C4H10NO5Re (space group Pca21) was studied in MACE-MPA-0+D3(BJ) (machine-learned potential), where its volume of the unit cell (84 atoms) equals 826.6 Å³.

AlScN2 (space group P3m1) was studied in vdW-DF2, where its unit-cell volume equals 52.74 Å³ and its number of atoms in the cell equals 4.

Ba3SrSi8 (space group Cmmm) was studied in PET-OMAD-S (machine-learned potential), where its unit cell volume equals 575.0 Å³ and its number of formula units Z equals 2.

Within r2SCAN+rVV10, CaBi2O7B2 (space group P63/m) is found to have a unit cell volume of 870.5 Å³, a number of formula units Z of 6 and a volume per atom of 12.09 Å³.

Zn4Zr3Mg (space group Im-3m) was studied in DFT (r2SCAN), where its conventional cell volume equals 291.2 Å³ and its number of atoms in the cell equals 16.

η-Sn4Au (space group Ccce) was studied in DFT-PBEsol, where its unit cell volume (20 atoms) equals 498.0 Å³.

1T-ZrTe2 (space group P-3m1) was studied in optPBE-vdW, where its conventional cell volume (Z = 1) equals 95.52 Å³ and its volume per atom equals 31.84 Å³.

Within r2SCAN+D4, Hg3SiTe2F6 (space group P-3m1) is found to have a unit cell volume (Z = 1) of 234.0 Å³.

Within r2SCANh, Lu2O3 (space group R-3c) is found to have a volume of the unit cell (hexagonal axes) of 407.1 Å³, a number of atoms in the cell of 30 and a volume per atom of 13.57 Å³.

ε-InSe was studied in PBE+D3(BJ), where its unit cell volume equals 232.2 Å³ and its number of formula units Z equals 4.

ZnNi2La2 (space group C2/m) was studied in HSE12, where its volume of the conventional unit cell (Z = 2) equals 206.4 Å³ and its volume per atom equals 20.64 Å³.

LaCoGeN (space group P4/nmm) was studied in DFT (r2SCAN), where its unit cell volume (Z = 2) equals 126.8 Å³.

PuSr2KBr8 (space group P2/m) was studied in r2SCAN+U, where its cell volume V (12 atoms) equals 460.9 Å³ and its volume per atom equals 38.41 Å³.

Within MACE-MPA-0 (machine-learned potential), Li2TaNb5O16 (space group P1) is found to have a unit cell volume of 291.2 Å³ and a number of atoms in the cell of 24.

Within DFT-PBEsol, Os2YSi2 (space group I4/mmm) is found to have a unit cell volume (Z = 2) of 164.1 Å³.

Within r2SCAN+rVV10, PbBaK2 (space group P63/mmc) is found to have a volume of the conventional unit cell (Z = 2) of 377.4 Å³.

Within DFT-PBEsol, AgCoO2 (space group R-3m) is found to have a unit cell volume (hexagonal axes, Z = 3) of 124.4 Å³.

blossite (V2Cu2O7) was studied in r2SCAN+U, where its volume of the conventional unit cell (88 atoms) equals 1129 Å³ and its volume per atom equals 12.83 Å³.

SnMn2Tl2Se6 (space group C2/m) was studied in r2SCAN+rVV10, where its volume of the conventional unit cell (Z = 2) equals 566.9 Å³.

Lu16O15Se8S (space group Cm) was studied in r2SCANh, where its unit cell volume (80 atoms) equals 1332 Å³ and its volume per atom equals 16.65 Å³.

Within r2SCAN+rVV10, Pb2HgCl6 (space group P-62m) is found to have a unit cell volume (Z = 1) of 211.5 Å³ and a volume per atom of 23.50 Å³.

Within r2SCAN+U, CoNaF3 (space group Pnma) is found to have a cell volume V (Z = 4) of 234.0 Å³.

LiBaGe2 (space group Pnma) was studied in r2SCAN+rVV10, where its unit cell volume equals 404.8 Å³, its number of formula units Z equals 4 and its volume per atom equals 25.30 Å³.

Within DFT-PBEsol, MgBaPF (space group P4/nmm) is found to have a unit cell volume of 172.3 Å³ and a number of formula units Z of 2.

Within SevenNet-l3i5 (machine-learned potential), Al4CuNi (space group P4/mmm) is found to have a volume of the conventional unit cell (Z = 1) of 95.17 Å³ and a volume per atom of 15.86 Å³.

IrCo2 (space group I4/mmm) was studied in DFT-PBE (remark: not the ground state), where its unit cell volume (Z = 2) equals 73.21 Å³ and its volume per atom equals 12.20 Å³.

NbTaC2 (space group P-6) was studied in DFT-PBEsol, where its cell volume equals 143.0 Å³, its number of formula units Z equals 3 and its volume per atom equals 11.91 Å³.

C12H24B2F8GdNa5O21 (space group R32) was studied in r2SCAN+rVV10, where its unit-cell volume (hexagonal axes) equals 2126 Å³ and its number of atoms in the cell equals 219.

Within DFT-PBE, TaZrSi2 (space group Amm2) is found to have a volume of the unit cell (Z = 2) of 135.4 Å³.

Within SevenNet-0+D3(BJ) (machine-learned potential), Be2Cd3Se5 (space group Imm2) is found to have a unit cell volume (20 atoms) of 461.2 Å³ and a volume per atom of 23.06 Å³.

AlGaAs2 (space group P2/m) was studied in DFT-PBEsol, where its unit cell volume equals 187.2 Å³ and its number of formula units Z equals 2.

Al3GaN2Sb2 (space group P3m1) was studied in r2SCAN+SOC, where its unit cell volume equals 144.3 Å³, its number of formula units Z equals 1 and its volume per atom equals 18.04 Å³.